Computed values

Within PET-OMAD-S (machine-learned potential), Ga₃In₂Bi₅ in I4̄m2, no. 119 is found to have a conventional cell volume of 682.1 Å³, a number of formula units Z of 2 and a volume per atom of 34.10 Å³.
Mg3SeTe2 in C222 was studied in PBE, where its unit-cell volume (12 atoms) equals 336.8 Å³.
Within rVV10, GaSbOS2 in P4/nmm is found to have a unit cell volume (Z = 2) of 195.9 Å³ and a volume per atom of 19.59 Å³.
Within r²SCAN+D3(BJ), C₆H₇N₃O₃ in P2₁/c, no. 14 is found to have a volume of the conventional unit cell of 671.2 Å³, a number of atoms in the cell of 76 and a volume per atom of 8.832 Å³.
Within PET-OMAD-S+D3(BJ) (machine-learned potential), BeZnSe₂ in Pmc2₁, no. 26 is found to have a unit cell volume (Z = 2) of 150.9 Å³.
Within r2SCAN, LaRu₂NiGa₄ in R3̄m, no. 166 is found to have a cell volume V (hexagonal axes, Z = 3) of 406.0 Å³.
GeZrO₄ in P2₁/m, no. 11 was studied in MACE-MPA-0 (machine-learned potential), where its unit cell volume (12 atoms) equals 142.9 Å³.
PdAuSn₆Bi₂ in P2, no. 3 was studied in LDA, where its unit cell volume (Z = 1) equals 249.1 Å³.
baddeleyite (ZrO₂) was studied in rigid-ion Morse (force field), where its cell volume equals 141.6 Å³, its number of formula units Z equals 4 and its volume per atom equals 11.80 Å³.
rocksalt PbSe was studied in SevenNet-0 (machine-learned potential), where its volume of the conventional unit cell equals 241.0 Å³ and its number of atoms in the cell equals 8.
Hg₈Cd₇VTe₈S₈ in P1, no. 1 was studied in r²SCAN+rVV10, where its volume of the conventional unit cell (Z = 1) equals 941.4 Å³.
Bi₃SbTe₂ in C2/c, no. 15 was studied in r²SCAN+rVV10, where its conventional cell volume equals 782.4 Å³ and its number of atoms in the cell equals 24.
SrIrCoSi₂ in I4̄m2, no. 119 was studied in PBEsol, where its volume of the unit cell (10 atoms) equals 166.9 Å³ and its volume per atom equals 16.69 Å³.
Na₆Ba₃Zr₂₆N₃₉ in P3, no. 143 was studied in r2SCAN, where its unit cell volume equals 1074 Å³ and its number of atoms in the cell equals 74.
RbLi₂As in R3m, no. 160 was studied in WC, where its unit-cell volume (hexagonal axes, 12 atoms) equals 325.5 Å³.
NaLiPu₂Br₈ in P2/m, no. 10 was studied in r²SCAN+rVV10, where its cell volume (12 atoms) equals 379.4 Å³.